Computed values

Task: estimate the r2SCAN with spin–orbit coupling result for CB electrons in 3R-tungsten(IV) selenide (remark: The undoped crystal's own electrons and holes change the coefficient by 10 μV/K or more up to 10¹⁸ per cm³ at 900 K, and the second set's often at heavier doping and lower temperature too. Those values hang on the gap, and on giving electrons and holes the same relaxation time. r2SCAN usually makes a gap too narrow. HSE06 gives these bands a gap of 1.36 eV).
Answer: Seebeck coefficient at 300 K and a carrier concentration of 1e+18 cm⁻³ -500 uV/K, Seebeck coefficient at 300 K and a carrier concentration of 1e+19 cm⁻³ -304 uV/K, Seebeck coefficient at 300 K and a carrier concentration of 1e+20 cm⁻³ -131 uV/K and Seebeck coefficient at 300 K and a carrier concentration of 1e+21 cm⁻³ -68 uV/K

Q: What does r2SCAN with spin–orbit coupling give for CB electrons in Ba<sub>3</sub>WO<sub>6</sub> (tribarium tungstate) [C2/m]?
A: The Seebeck coefficient at 300 K and a carrier concentration of 1e+18 cm⁻³ is -480 uV/K, the Seebeck coefficient at 300 K and a carrier concentration of 1e+19 cm⁻³ is -286 uV/K, the Seebeck coefficient at 300 K and a carrier concentration of 1e+20 cm⁻³ is -123 uV/K and the Seebeck coefficient at 300 K and a carrier concentration of 1e+21 cm⁻³ is -60 uV/K.

Task: estimate the HSE06 with spin–orbit coupling result for holes in the valence band of AgTaTeO<sub>6</sub> [P-31c].
Answer: Seebeck coefficient at 300 K and a carrier concentration of 1e+18 cm⁻³ 674 uV/K, Seebeck coefficient at 300 K and a carrier concentration of 1e+19 cm⁻³ 476 uV/K, Seebeck coefficient at 300 K and a carrier concentration of 1e+20 cm⁻³ 283 uV/K and Seebeck coefficient at 300 K and a carrier concentration of 1e+21 cm⁻³ 122 uV/K

Task: estimate the r2SCAN with spin–orbit coupling result for holes in SmVO4 [I41/a].
Answer: Seebeck coefficient at 300 K and a carrier concentration of 1e+18 cm⁻³ 738 uV/K, Seebeck coefficient at 300 K and a carrier concentration of 1e+19 cm⁻³ 540 uV/K, Seebeck coefficient at 300 K and a carrier concentration of 1e+20 cm⁻³ 344 uV/K and Seebeck coefficient at 300 K and a carrier concentration of 1e+21 cm⁻³ 163 uV/K

Task: estimate the HSE06 with spin–orbit coupling result for CB electrons in monoclinic scandium oxide fluoride [P2<sub>1</sub>/c].
Answer: Seebeck coefficient at 300 K and a carrier concentration of 1e+18 cm⁻³ -683 uV/K, Seebeck coefficient at 300 K and a carrier concentration of 1e+19 cm⁻³ -486 uV/K, Seebeck coefficient at 300 K and a carrier concentration of 1e+20 cm⁻³ -298 uV/K and Seebeck coefficient at 300 K and a carrier concentration of 1e+21 cm⁻³ -154 uV/K

Q: What does r2SCAN with spin–orbit coupling give for holes in antiperovskite Mg3AsN [Pm-3m]?
A: The Seebeck coefficient at 300 K and a carrier concentration of 1e+18 cm⁻³ is 462 uV/K, the Seebeck coefficient at 300 K and a carrier concentration of 1e+19 cm⁻³ is 268 uV/K, the Seebeck coefficient at 300 K and a carrier concentration of 1e+20 cm⁻³ is 108 uV/K and the Seebeck coefficient at 300 K and a carrier concentration of 1e+21 cm⁻³ is 43 uV/K.

Q: What does HSE06 with spin–orbit coupling give for holes in the valence band of C<sub>10</sub>H<sub>16</sub>Li<sub>4</sub>N<sub>2</sub>O<sub>10</sub> [P-1] (remark: The holes are so heavy that they may hop rather than move in bands, which the calculation assumes)?
A: The Seebeck coefficient at 300 K and a carrier concentration of 1e+18 cm⁻³ is 740 uV/K, the Seebeck coefficient at 300 K and a carrier concentration of 1e+19 cm⁻³ is 542 uV/K, the Seebeck coefficient at 300 K and a carrier concentration of 1e+20 cm⁻³ is 343 uV/K and the Seebeck coefficient at 300 K and a carrier concentration of 1e+21 cm⁻³ is 139 uV/K.

Task: estimate the r2SCAN with spin–orbit coupling result for holes in MgZrN2 [Pnma].
Answer: Seebeck coefficient at 300 K and a carrier concentration of 1e+18 cm⁻³ 450 uV/K, Seebeck coefficient at 300 K and a carrier concentration of 1e+19 cm⁻³ 257 uV/K, Seebeck coefficient at 300 K and a carrier concentration of 1e+20 cm⁻³ 96 uV/K and Seebeck coefficient at 300 K and a carrier concentration of 1e+21 cm⁻³ 30 uV/K

Q: What does r2SCAN with spin–orbit coupling give for electrons in MgSiP2 [Pna21]?
A: The Seebeck coefficient at 300 K and a carrier concentration of 1e+18 cm⁻³ is -581 uV/K, the Seebeck coefficient at 300 K and a carrier concentration of 1e+19 cm⁻³ is -386 uV/K, the Seebeck coefficient at 300 K and a carrier concentration of 1e+20 cm⁻³ is -210 uV/K and the Seebeck coefficient at 300 K and a carrier concentration of 1e+21 cm⁻³ is -75 uV/K.

Q: What does HSE06 with spin–orbit coupling give for electrons in Sb4Se3S3 [Pmc21]?
A: The Seebeck coefficient at 300 K and a carrier concentration of 1e+18 cm⁻³ is -494 uV/K, the Seebeck coefficient at 300 K and a carrier concentration of 1e+19 cm⁻³ is -301 uV/K, the Seebeck coefficient at 300 K and a carrier concentration of 1e+20 cm⁻³ is -130 uV/K and the Seebeck coefficient at 300 K and a carrier concentration of 1e+21 cm⁻³ is -10 uV/K.

Q: What does r2SCAN with spin–orbit coupling give for CB electrons in ordered PtCd<sub>0.5</sub>Zn<sub>0.5</sub> [P4/mmm] (remark: The undoped crystal's own electrons and holes change the coefficient by 10 μV/K or more up to 10²¹ per cm³ at 300 K, up to 10²¹ at 600 K and up to 10²¹ at 900 K, and the second set's often at heavier doping and lower temperature too. Those values hang on the overlap, and on giving electrons and holes the same relaxation time)?
A: The Seebeck coefficient at 300 K and a carrier concentration of 1e+18 cm⁻³ is 0 uV/K, the Seebeck coefficient at 300 K and a carrier concentration of 1e+19 cm⁻³ is 0 uV/K, the Seebeck coefficient at 300 K and a carrier concentration of 1e+20 cm⁻³ is 0 uV/K and the Seebeck coefficient at 300 K and a carrier concentration of 1e+21 cm⁻³ is 0 uV/K.

Q: What does r2SCAN with spin–orbit coupling give for CB electrons in Cs<sub>2</sub>SiF<sub>6</sub> (cesium silicofluoride) [Fm-3m]?
A: The Seebeck coefficient at 300 K and a carrier concentration of 1e+18 cm⁻³ is -410 uV/K, the Seebeck coefficient at 300 K and a carrier concentration of 1e+19 cm⁻³ is -219 uV/K and the Seebeck coefficient at 300 K and a carrier concentration of 1e+20 cm⁻³ is -72 uV/K.

Q: What does r2SCAN with spin–orbit coupling give for holes in the valence band of MgAlBO<sub>4</sub> [Pnma]?
A: The Seebeck coefficient at 300 K and a carrier concentration of 1e+18 cm⁻³ is 702 uV/K, the Seebeck coefficient at 300 K and a carrier concentration of 1e+19 cm⁻³ is 504 uV/K, the Seebeck coefficient at 300 K and a carrier concentration of 1e+20 cm⁻³ is 307 uV/K and the Seebeck coefficient at 300 K and a carrier concentration of 1e+21 cm⁻³ is 124 uV/K.

Q: What does r2SCAN with spin–orbit coupling give for holes in the valence band of YCuPb [P6<sub>3</sub>mc] (remark: The undoped crystal's own electrons and holes change the coefficient by 10 μV/K or more up to 10²⁰ per cm³ at 300 K, up to 10²⁰ at 600 K and up to 10²¹ at 900 K, and the second set's often at heavier doping and lower temperature too. Those values, of which some even have their sign reversed, hang on the overlap, and on giving electrons and holes the same relaxation time. r2SCAN can close a real gap. HSE06 gives these bands no gap)?
A: The Seebeck coefficient at 300 K and a carrier concentration of 1e+18 cm⁻³ is -17 uV/K, the Seebeck coefficient at 300 K and a carrier concentration of 1e+19 cm⁻³ is -17 uV/K, the Seebeck coefficient at 300 K and a carrier concentration of 1e+20 cm⁻³ is -17 uV/K and the Seebeck coefficient at 300 K and a carrier concentration of 1e+21 cm⁻³ is 8 uV/K.

Task: estimate the HSE06 with spin–orbit coupling result for holes in the valence band of BaZr(AsO<sub>4</sub>)<sub>2</sub> [C2/m].
Answer: Seebeck coefficient at 300 K and a carrier concentration of 1e+18 cm⁻³ 727 uV/K, Seebeck coefficient at 300 K and a carrier concentration of 1e+19 cm⁻³ 528 uV/K, Seebeck coefficient at 300 K and a carrier concentration of 1e+20 cm⁻³ 331 uV/K and Seebeck coefficient at 300 K and a carrier concentration of 1e+21 cm⁻³ 139 uV/K

Task: estimate the HSE06 with spin–orbit coupling result for holes in the valence band of BaGe<sub>2</sub>P<sub>2</sub> [P4<sub>2</sub>mc].
Answer: Seebeck coefficient at 300 K and a carrier concentration of 1e+18 cm⁻³ 352 uV/K, Seebeck coefficient at 300 K and a carrier concentration of 1e+19 cm⁻³ 168 uV/K, Seebeck coefficient at 300 K and a carrier concentration of 1e+20 cm⁻³ 52 uV/K and Seebeck coefficient at 300 K and a carrier concentration of 1e+21 cm⁻³ 41 uV/K

Task: estimate the r2SCAN with spin–orbit coupling result for holes in Sn2As2Te5 [P-3m1] (remark: The undoped crystal's own electrons and holes change the coefficient by 10 μV/K or more up to 10¹⁹ per cm³ at 300 K, up to 10²⁰ at 600 K and up to 10²⁰ at 900 K, and the second set's often at heavier doping and lower temperature too. Those values hang on the gap, and on giving electrons and holes the same relaxation time. r2SCAN usually makes a gap too narrow).
Answer: Seebeck coefficient at 300 K and a carrier concentration of 1e+18 cm⁻³ 161 uV/K, Seebeck coefficient at 300 K and a carrier concentration of 1e+19 cm⁻³ 228 uV/K and Seebeck coefficient at 300 K and a carrier concentration of 1e+20 cm⁻³ 108 uV/K

Task: estimate the r2SCAN with spin–orbit coupling result for electrons in Zr2N2Se [P63/mmc] (remark: The undoped crystal's own electrons and holes change the coefficient by 10 μV/K or more up to 10¹⁹ per cm³ at 900 K, and the second set's often at heavier doping and lower temperature too. Those values hang on the gap, and on giving electrons and holes the same relaxation time. r2SCAN usually makes a gap too narrow).
Answer: Seebeck coefficient at 300 K and a carrier concentration of 1e+18 cm⁻³ -450 uV/K, Seebeck coefficient at 300 K and a carrier concentration of 1e+19 cm⁻³ -257 uV/K, Seebeck coefficient at 300 K and a carrier concentration of 1e+20 cm⁻³ -94 uV/K and Seebeck coefficient at 300 K and a carrier concentration of 1e+21 cm⁻³ -25 uV/K

Task: estimate the HSE06 with spin–orbit coupling result for holes in the valence band of Al<sub>2</sub>CTe [I-42d].
Answer: Seebeck coefficient at 300 K and a carrier concentration of 1e+18 cm⁻³ 545 uV/K, Seebeck coefficient at 300 K and a carrier concentration of 1e+19 cm⁻³ 355 uV/K, Seebeck coefficient at 300 K and a carrier concentration of 1e+20 cm⁻³ 201 uV/K and Seebeck coefficient at 300 K and a carrier concentration of 1e+21 cm⁻³ 83 uV/K

Task: estimate the r2SCAN with spin–orbit coupling result for electrons in KB21H18 [C2].
Answer: Seebeck coefficient at 300 K and a carrier concentration of 1e+18 cm⁻³ -687 uV/K, Seebeck coefficient at 300 K and a carrier concentration of 1e+19 cm⁻³ -488 uV/K and Seebeck coefficient at 300 K and a carrier concentration of 1e+20 cm⁻³ -289 uV/K

Q: What does HSE06 with spin–orbit coupling give for CB electrons in CaAg<sub>2</sub>O<sub>4</sub> [I4<sub>1</sub>/a]?
A: The Seebeck coefficient at 300 K and a carrier concentration of 1e+18 cm⁻³ is -568 uV/K, the Seebeck coefficient at 300 K and a carrier concentration of 1e+19 cm⁻³ is -370 uV/K, the Seebeck coefficient at 300 K and a carrier concentration of 1e+20 cm⁻³ is -181 uV/K and the Seebeck coefficient at 300 K and a carrier concentration of 1e+21 cm⁻³ is -52 uV/K.

Q: What does HSE06 with spin–orbit coupling give for CB electrons in MgZrPt<sub>2</sub>Sb<sub>2</sub> [I-42d]?
A: The Seebeck coefficient at 300 K and a carrier concentration of 1e+18 cm⁻³ is -282 uV/K, the Seebeck coefficient at 300 K and a carrier concentration of 1e+19 cm⁻³ is -122 uV/K, the Seebeck coefficient at 300 K and a carrier concentration of 1e+20 cm⁻³ is -54 uV/K and the Seebeck coefficient at 300 K and a carrier concentration of 1e+21 cm⁻³ is -66 uV/K.

Task: estimate the HSE06 with spin–orbit coupling result for holes in the valence band of YBi<sub>3</sub>V<sub>4</sub>O<sub>16</sub> [C222].
Answer: Seebeck coefficient at 300 K and a carrier concentration of 1e+18 cm⁻³ 640 uV/K, Seebeck coefficient at 300 K and a carrier concentration of 1e+19 cm⁻³ 442 uV/K, Seebeck coefficient at 300 K and a carrier concentration of 1e+20 cm⁻³ 248 uV/K and Seebeck coefficient at 300 K and a carrier concentration of 1e+21 cm⁻³ 71 uV/K

Q: What does HSE06 with spin–orbit coupling give for electrons in In2S3 [R-3c]?
A: The Seebeck coefficient at 300 K and a carrier concentration of 1e+18 cm⁻³ is -215 uV/K and the Seebeck coefficient at 300 K and a carrier concentration of 1e+19 cm⁻³ is -71 uV/K.

Q: What does HSE06 with spin–orbit coupling give for holes in the valence band of Ba<sub>2</sub>(NO<sub>3</sub>)(OH)<sub>3</sub> [P-62m]?
A: The Seebeck coefficient at 300 K and a carrier concentration of 1e+18 cm⁻³ is 568 uV/K, the Seebeck coefficient at 300 K and a carrier concentration of 1e+19 cm⁻³ is 372 uV/K, the Seebeck coefficient at 300 K and a carrier concentration of 1e+20 cm⁻³ is 196 uV/K and the Seebeck coefficient at 300 K and a carrier concentration of 1e+21 cm⁻³ is 105 uV/K.

Q: What does HSE06 with spin–orbit coupling give for holes in the valence band of IrAsS<sub>4</sub> [C2/m]?
A: The Seebeck coefficient at 300 K and a carrier concentration of 1e+18 cm⁻³ is 589 uV/K, the Seebeck coefficient at 300 K and a carrier concentration of 1e+19 cm⁻³ is 396 uV/K, the Seebeck coefficient at 300 K and a carrier concentration of 1e+20 cm⁻³ is 235 uV/K and the Seebeck coefficient at 300 K and a carrier concentration of 1e+21 cm⁻³ is 119 uV/K.

Task: estimate the r2SCAN with spin–orbit coupling result for CB electrons in CdCl<sub>2</sub> (cadmium dichloride) [R-3m].
Answer: Seebeck coefficient at 300 K and a carrier concentration of 1e+18 cm⁻³ -371 uV/K, Seebeck coefficient at 300 K and a carrier concentration of 1e+19 cm⁻³ -184 uV/K and Seebeck coefficient at 300 K and a carrier concentration of 1e+20 cm⁻³ -54 uV/K

Task: estimate the r2SCAN with spin–orbit coupling result for holes in the valence band of Sr<sub>3</sub>WN<sub>4</sub> [Pmn2<sub>1</sub>].
Answer: Seebeck coefficient at 300 K and a carrier concentration of 1e+18 cm⁻³ 613 uV/K, Seebeck coefficient at 300 K and a carrier concentration of 1e+19 cm⁻³ 415 uV/K, Seebeck coefficient at 300 K and a carrier concentration of 1e+20 cm⁻³ 226 uV/K and Seebeck coefficient at 300 K and a carrier concentration of 1e+21 cm⁻³ 95 uV/K

Task: estimate the HSE06 with spin–orbit coupling result for holes in the valence band of Ca<sub>2</sub>V<sub>2</sub>O<sub>7</sub> (calcium pyrovanadate) [C2/m].
Answer: Seebeck coefficient at 300 K and a carrier concentration of 1e+18 cm⁻³ 731 uV/K, Seebeck coefficient at 300 K and a carrier concentration of 1e+19 cm⁻³ 533 uV/K, Seebeck coefficient at 300 K and a carrier concentration of 1e+20 cm⁻³ 337 uV/K and Seebeck coefficient at 300 K and a carrier concentration of 1e+21 cm⁻³ 157 uV/K

Task: estimate the HSE06 with spin–orbit coupling result for holes in the valence band of sanbornite (barium disilicate) (remark: The holes are so heavy that they may hop rather than move in bands, which the calculation assumes).
Answer: Seebeck coefficient at 300 K and a carrier concentration of 1e+18 cm⁻³ 744 uV/K, Seebeck coefficient at 300 K and a carrier concentration of 1e+19 cm⁻³ 546 uV/K, Seebeck coefficient at 300 K and a carrier concentration of 1e+20 cm⁻³ 349 uV/K and Seebeck coefficient at 300 K and a carrier concentration of 1e+21 cm⁻³ 162 uV/K

Q: What does HSE06 with spin–orbit coupling give for electrons in MgSnN2 [Pna21]?
A: The Seebeck coefficient at 300 K and a carrier concentration of 1e+18 cm⁻³ is -289 uV/K, the Seebeck coefficient at 300 K and a carrier concentration of 1e+19 cm⁻³ is -117 uV/K and the Seebeck coefficient at 300 K and a carrier concentration of 1e+20 cm⁻³ is -31 uV/K.

Q: What does HSE06 with spin–orbit coupling give for holes in the valence band of Ag<sub>3</sub>NbSe<sub>2</sub>S<sub>2</sub> [Cmm2]?
A: The Seebeck coefficient at 300 K and a carrier concentration of 1e+18 cm⁻³ is 477 uV/K, the Seebeck coefficient at 300 K and a carrier concentration of 1e+19 cm⁻³ is 287 uV/K, the Seebeck coefficient at 300 K and a carrier concentration of 1e+20 cm⁻³ is 148 uV/K and the Seebeck coefficient at 300 K and a carrier concentration of 1e+21 cm⁻³ is 70 uV/K.